{"formula": "AgGaIn", "sg": "F-43m", "xc": "r2SCAN", "unscreened free-carrier plasma energy ħω_p [eV]": 8.21, "ħω of the lowest plasmon [eV]": 10.85, "localised surface plasmon Q factor (−ε_1/ε_2) for 633 nm light": 1.2, "total solar absorptance of an opaque surface [%]": 19, "fraction of daylight transmitted by a 10-nm-thick film [%]": 14, "average interband dielectric loss factor ε″ over the 800–2500 nm band": 25}
{"formula": "Cr3Fr2Se6", "sg": "C2/m", "xc": "r2SCAN+rVV10", "⟨V_Bader⟩(Fr) [Å3]": 38.9, "⟨V_Bader⟩(Cr) [Å3]": 10.8, "⟨V_Bader⟩(Se) [Å3]": 30.7}
{"formula": "Ge2InSm2", "sg": "P4/mbm", "xc": "r2SCAN", "C11 [GPa]": 98.9, "C12 [GPa]": 48.2, "C13 [GPa]": 54.8, "C33 [GPa]": 134, "C44 [GPa]": 56.4, "C66 [GPa]": 32.6}
{"formula": "BaNbF7", "sg": "P21/m", "case": "at 300 K", "xc": "r2SCAN", "median mean free path of heat carriers [nm]": 1.7, "median v_g (heat carriers) [km/s]": 1.8, "median phonon scattering time for heat-carrying modes [ps]": 1.1}